Computed values

| Formula | Space group | Method | Result |
|---|---|---|---|
| Li2Mo2O5(SeO3)2 | Pmn21, orthorhombic | r2SCAN+D4 | cell volume (Z = 12) 2619 Å³ |
| CoRh2 | P4/nmm, tetragonal | DFT (r2SCAN) | cell volume 77.34 Å³; number of atoms in the cell 6; volume per atom 12.89 Å³ |
| Mo2VN3 | Pmn21, orthorhombic | DFT (PBE) | unit-cell volume (12 atoms) 116.3 Å³ |
| Pd2CuSn4 | R-3m, rhombohedral | HSEsol | cell volume V (hexagonal axes) 422.3 Å³; number of atoms in the cell 21 |
| Zn2MoO4(TeO3) | P21, monoclinic | revPBE | unit cell volume 347.2 Å³; number of formula units Z 2; volume per atom 15.78 Å³ |
| rock-salt NaF | Fm-3m | DFT (PBE) | cell volume V 104.8 Å³; number of formula units Z 4; volume per atom 13.10 Å³ |
| AgCrF5 | C2/c, monoclinic | r2SCAN+U | volume of the unit cell 368.8 Å³; number of formula units Z 4; volume per atom 13.17 Å³ |
| HfZrO4 | P-4m2, tetragonal | DFT (PBEsol) | conventional cell volume 65.66 Å³; number of atoms in the cell 6 |
| ilmenite-type ZnTiO3 | R-3, rhombohedral | DFT (LDA) | unit cell volume (hexagonal axes, 30 atoms) 297.6 Å³ |
| Na4SnSe4 | P-421c, tetragonal | r2SCAN+rVV10 | volume of the conventional unit cell (18 atoms) 475.4 Å³ |
| LiCuInAlS4 | I-4, tetragonal | DFT (r2SCAN) | unit cell volume 325.5 Å³; number of atoms in the cell 16 |
| Cs2PtF6 | P-3m1 | hybrid DFT (HSE06) | cell volume V (9 atoms) 175.7 Å³ |
| CuTh2Te6 | Pm | r2SCAN+rVV10 | unit cell volume (9 atoms) 280.8 Å³ |
| KBaP | F-43m, cubic | DFT (PBEsol) | unit cell volume 427.8 Å³; number of atoms in the cell 12 |
| HfCu6Ga | P4/mmm | DFT (r2SCAN) | unit cell volume 106.1 Å³; number of formula units Z 1 |
| GeV2O7 | P21/c, monoclinic | r2SCAN+rVV10 | unit cell volume 292.6 Å³; number of formula units Z 2 |
| YFe2GaC | Cmcm | DFT (r2SCAN) | cell volume (Z = 4) 286.0 Å³ |
| Ta2W3Sn | P4/nmm, tetragonal | DFT (r2SCAN) | cell volume V (12 atoms) 219.6 Å³ |
| RbTbS2 | R-3m, rhombohedral | r2SCAN+rVV10 | cell volume (hexagonal axes, 12 atoms) 325.7 Å³ |
| Pb3SeTe2 | I4/mmm, tetragonal | DFT (PBEsol) | volume of the unit cell 381.6 Å³; number of formula units Z 2 |
| RbYO2 | P63/mmc, hexagonal | DFT (r2SCAN) | volume of the unit cell (Z = 2) 136.4 Å³ |
| Mg2Ag5Sn | Pbam, orthorhombic | MS2 | cell volume (Z = 2) 288.8 Å³ |
| TaW4 | R-3m, rhombohedral | EAM (force field) | conventional cell volume (hexagonal axes) 243.1 Å³; number of atoms in the cell 15 |
| RhPt3Al3Ge | R3 | DFT (PBE) | conventional cell volume (hexagonal axes, 24 atoms) 356.2 Å³ |